Task: estimate the Boltzmann equation in r²SCAN result for Sn7GeO16 [Immm].
Answer: lattice thermal conductivity anisotropy ratio κ_max/κ_min at room temperature (BTE, r2SCAN) 1.18, lowest directional κL at room temperature (r2SCAN, phonon BTE) 24.66 W/(m K), mean relative phonon linewidth at room temperature (BTE, r2SCAN) 0.86 % and average lattice thermal conductivity at room temperature (r2SCAN) 26.36 W/(m K)